With r2SCAN+rVV10, we obtain for a self-trapped electron in orthorhombic CsErCdTe3 (#63) (remark: no self-trapped carrier was found) a polaron self-trapping energy of 0.00 eV.